Simulation summary

## HoAu (Cmcm)
r²SCAN results
E$_{form}$: -1.0 eV atom⁻¹

## Rb2HgO2 (I4/mmm), at 300 K
r²SCAN results
κ$_L$ along a: 1.7 W/m-K
lattice thermal conductivity along the b axis: 1.7 W/m-K
κ$_{lat}$ (c axis): 3.1 W/m-K

## Eu$_3$Ga$_5$ (Cmcm)
r²SCAN results
C$_{abs}$/V of a small sphere in water (400–700 nm): 12 μm²/μm³
C$_{abs}$/V of a small sphere in water (700–1350 nm): 5.1 μm²/μm³

## AlB2-type WB$_2$ (P6/mmm)
PBEsol results
average DOS within approximately ±0.4 eV of the Fermi level: 0.437 states/eV per atom

## Cu2Ga2TeS3 (C2), Mg on Ga's site, in the growth that favours it most
r2SCAN with HSE06 band edges results
formation energy at the VBM for charge state 0: 1.13 eV
formation energy at the VBM for charge state -1: 1.19 eV

## ZnS$_2$ (P6$_3$/mmc)
r2SCAN+rVV10 results
crystal density: 3.52 g/cm3
energy relative to the most stable decomposition products: 534 meV per atom
cohesive energy: 2.73 eV atom⁻¹

## BaIrCl$_6$ (R$\bar{3}$m)
SevenNet-0 (machine-learned potential) results
lowest zone-center optical phonon frequency (negative if imaginary): 27.60 cm⁻¹

## cubic CdS(110)/cubic CdSe(110) interface
r2SCAN+rVV10 with HSE06 band edges results
ΔE$_v$ (film relative to the substrate): -0.59 eV

## CaPtAs2 (P2/m)
r²SCAN results
worst-axis ρ$_{0λ}$: 90.0 ×10⁻¹⁶ Ω m²

## SrPdAs(11$\bar{2}$0) surface (P6$_3$/mmc), 4.2 Å film
PBEsol results
work function Φ: 3.8 eV

## ZnWN$_2$ (P6$_3$mc)
HSE06 results
remark: doubtful
calculated band gap E$_g$: 0.4 eV

## Zr6Co2Ir (Immm)
r²SCAN results
worst-axis ρ$_{0λ}$: 29.0 ×10⁻¹⁶ Ω m²

## BaAu2Al2 (I4/mmm)
r²SCAN results
Bader volume averaged over Ba sites: 26.1 Å3
Bader volume averaged over Au sites: 30.9 Å3
Bader volume averaged over Al sites: 14.8 Å3

## Cu3Cr2O8 (P-1)
r2SCAN+U results
Bader volume averaged over Cu sites: 10.5 Å3
Bader volume averaged over Cr sites: 7.3 Å3
Bader volume averaged over O sites: 13.4 Å3

## La6SbAs2S3 (C2/m)
r2SCAN+rVV10 results
orbital-resolved DOS at E$_F$ for S 3p (eV⁻¹ per S atom): 0.049

## BaSr$_3$Sn$_2$O$_8$ (Cm)
MGGAC results
electron band mass: 0.42 mₑ

## SrLaCuSe3 (P21/m)
r²SCAN results
volume per atom: 28 Å³/atom

## Mg$_2$Si(110) surface (Fm$\bar{3}$m), half a layer of Mg$_2$Si termination above Mg$_2$Si
r²SCAN results
surface energy σ: 0.9 J/m^2

## a-La$_2$O$_3$-Ta$_2$O$_5$-ZrO$_2$ (14.8 mol% ZrO$_2$ and 13 mol% Ta$_2$O$_5$, balance La$_2$O$_3$)
r2SCAN+rVV10 results
remark: a learned potential made the glass; this method failed its lab check; its conductivities tend to be low
κ at 300 K in the Allen-Feldman model: 0.713 W/m-K
heat diffusivity at 300 K: 0.334 mm²/s

## SrLiSb (P6$_3$/mmc)
LDA results
calculated band gap E$_g$: 0.6 eV

## YNiGa$_2$Al$_2$ (Cmcm)
r²SCAN results
E$_{form}$: -0.6 eV atom⁻¹

## Mg$_2$Hg$_2$Se$_3$S (Pm)
PBEsol results
polycrystalline transverse sound velocity: 1.628 km/s
Debye characteristic temperature from elastic data: 182.9 K

## BaPtGe$_3$ (I4mm)
r²SCAN results
orbital-resolved DOS at E$_F$ for Ba 5d (eV⁻¹ per Ba atom): 0.19
orbital-resolved DOS at E$_F$ for Pt 5d (eV⁻¹ per Pt atom): 0.22
orbital-resolved DOS at E$_F$ for Ge 4s (eV⁻¹ per Ge atom): 0.041
orbital-resolved DOS at E$_F$ for Ge 4p (eV⁻¹ per Ge atom): 0.30

## Sr$_3$Mg$_2$Au$_4$ (C2/m)
r²SCAN results
Fermi-level density of states g(E$_F$) in the presence of SOC: 0.47 per eV per atom